Calculated properties

formula	space group	system	functional	remark	result
orthorhombic KAgO<sub>2</sub>	Pmmm, no. 47	-	r2SCAN	-	energy above hull (E<sub>hull</sub>) 0.0 meV atom⁻¹; cohesion energy 3.13 eV atom⁻¹; ρ 4.75 g/cc
CsNa2LiCl4	Cmcm	-	r2SCAN+rVV10	-	energy above hull (E<sub>hull</sub>) 20 meV atom⁻¹; cohesion energy 3.41 eV atom⁻¹; ρ 2.70 g/cc
orthorhombic AgAl<sub>4</sub>Se<sub>7</sub>	Pmn2<sub>1</sub>, no. 31	-	HSE06	-	magnitude of the largest Se magnetic moment within atomic spheres 0.21 μB
orthorhombic MgPd<sub>3</sub>O<sub>6</sub>	Cmmm, no. 65	-	r2SCAN shifted to the HSE06 gap	-	calculated onset–gap separation (E<sub>onset</sub> − E<sub>gap</sub>) 0.09 eV; threshold energy for direct absorption of 10 per micrometer 1.92 eV; direct-transition absorption coefficient α(589 nm) 11 per μm; ideal solar cell efficiency for a 0.5 μm thick absorber with direct absorption only 30.0 %
monoclinic La<sub>4</sub>Rh<sub>2</sub>Zn<sub>5</sub>	P2/m, no. 10	-	r2SCAN	-	La-5d N(E<sub>F</sub>) per eV per La atom 1.00; La-4f N(E<sub>F</sub>) per eV per La atom 0.12; Rh-4d N(E<sub>F</sub>) per eV per Rh atom 0.37; Zn-3d N(E<sub>F</sub>) per eV per Zn atom 0.010
K5NpO4(O2)2	I-4	-	r2SCAN shifted to the HSE06 gap with spin–orbit coupling	-	n(E ⊥ c) at 589 nm 1.90; refractive index along the c axis at 589 nm 2.22
hexagonal Mg<sub>3</sub>PdGa<sub>3</sub>Si<sub>2</sub>	P-62m, no. 189	-	r2SCAN	-	bulk modulus B 85 GPa
gamma-Li<sub>3</sub>PS<sub>4</sub>	-	-	r2SCAN	-	frequency of the highest polar LO mode 590 1/cm
monoclinic SrAl<sub>2</sub>O<sub>4</sub>	P2<sub>1</sub>/m, no. 11	-	PBEsol	-	Voigt–Reuss–Hill shear modulus 84.01 GPa; E<sub>Hill</sub> 212.7 GPa; highest Gamma-point phonon wavenumber of the calculated cell 686.6 1/cm; ν<sub>VRH</sub> 0.266; polycrystalline longitudinal elastic wave velocity v<sub>l</sub> 7.734 km s⁻¹; polycrystalline transverse sound velocity 4.366 km s⁻¹
Cs2Mn3S4	Ibam	at 300 K	r2SCAN+rVV10	-	phononic part of the thermal conductivity for heat flow along the crystallographic a axis 2.3 W/m-K; lattice thermal conductivity along [010] 2.0 W/m-K; lattice part of the thermal conductivity along c 1.5 W/m-K
PdGaAl2	P21/m	-	r2SCAN	-	shear modulus G 35.5 GPa; Young's modulus (Y) 95.2 GPa; Poisson's ratio ν 0.34; ρ 5.99 g/cc; bulk modulus 88.4 GPa; universal anisotropy index (5G_V/G<sub>R</sub> + K<sub>V</sub>/K<sub>R</sub> − 6) 2.5
trigonal CsAlTaSi<sub>2</sub>N<sub>5</sub>(0001) surface	P3, no. 143	-	r2SCAN+rVV10	-	surface energy σ 0.1 J m⁻²
In2B2As3Sb	Cm	-	r2SCAN	-	lattice parameter a 12.94 Å; b-axis lattice constant 3.814 Å; c-axis lattice parameter 7.033 Å; ρ 5.790 g/cc; average nearest-neighbor distance ⟨d<sub>NN</sub>⟩ 2.258 Å; β angle of the conventional unit cell 99.03 °
monoclinic KNbPdTe<sub>3</sub>	P2<sub>1</sub>/m, no. 11	-	r2SCAN+rVV10	-	mean atomic volume 28 Å³/atom
RbLaCdTe3	Cmcm	-	HSE06	-	calculated min. direct gap 2.40 eV; calculated band gap in the presence of spin-orbit coupling 2.12 eV; calculated SOC-corrected minimum direct gap 2.14 eV
monoclinic Mg<sub>2</sub>CdTe<sub>3</sub>(010) surface	Cc, no. 9	-	band alignment in G0W0 (on r2SCAN's bands)	-	surface IP (G0W0) 6.96 eV; surface G0W0 electron affinity 3.69 eV; E<sub>CBM</sub> − E(H⁺/H₂) at pH 7 (G0W0, vacuum energy scale) 0.33 eV; G0W0 driving force for oxygen evolution at pH 7 1.70 eV; lower of the G0W0 driving forces for HER and OER on the most stable facet at pH 7 0.33 eV
monoclinic V<sub>3</sub>OF<sub>11</sub>	P2<sub>1</sub>, no. 4	-	HSE06	-	calculated min. direct gap 4.00 eV
Si₂₂.₉Zr₈.₁Al₅.₉O₄₇.₃N₁₅.₈ glass	-	-	r2SCAN+rVV10	a learned potential made the glass	mass density 3.310 g/cc; Young's modulus (Y) 119.957 GPa; mean number of nearest neighbours around a cation 4.464; avg. bond length 1.827 Å; formation energy -2.592 eV atom⁻¹
orthorhombic CaPd<sub>5</sub>Ga<sub>7</sub>	Imm2, no. 44	-	r2SCAN	-	intensity reflection coefficient at 450 nm 55 %; intensity reflection coefficient at 550 nm 58 %; intensity reflection coefficient at 633 nm 64 %; intensity reflection coefficient at 650 nm 65 %
Fr2Ag2ZrSe4	C222	at 300 K	r2SCAN+rVV10	-	median mean free path of heat carriers 14 nm; thermal-conductivity-weighted median phonon group velocity 1.3 km s⁻¹; median relaxation time of heat-carrying phonons 11 ps
CoPd4Ni2Cu	P4mm	+2% biaxial strain in the (001) plane, other dimensions held	r2SCAN	-	N(E) within ~0.2 eV of E<sub>F</sub> 1.000 states/eV per atom; near-E<sub>F</sub> spin polarization -69.11 %; maximum local spin moment 2.249 μB; E<sub>strain</sub> 12.00 meV atom⁻¹; mean biaxial stress (tension positive) 6.835 GPa
orthorhombic SrZrF<sub>6</sub>	Cmme, no. 67	F self-interstitial (F<sub>i</sub>), in the growth limit that most favours this defect	r2SCAN with HSE06 band edges	-	defect formation energy at mid-gap 0.48 eV
triclinic AgPdO(PO<sub>4</sub>)	P-1, no. 2	-	r2SCAN	-	stiffness coefficient c<sub>24</sub> 10.4 GPa; stiffness coefficient c<sub>25</sub> 0.1 GPa; stiffness coefficient c<sub>26</sub> -23.2 GPa; stiffness coefficient c<sub>34</sub> -19.2 GPa; stiffness coefficient c<sub>35</sub> -19.9 GPa; stiffness coefficient c<sub>36</sub> -11.4 GPa
orthorhombic Mg<sub>3</sub>HgSe<sub>4</sub>	Pmn2<sub>1</sub>, no. 31	electrons as charge carriers	r2SCAN with spin–orbit coupling	-	Seebeck coefficient α for a doping density of 1e+18/cm³ at 900 K -446 μV/K; Seebeck coefficient α for a doping density of 1e+19/cm³ at 900 K -253 μV/K; Seebeck coefficient α for a doping density of 1e+20/cm³ at 900 K -99 μV/K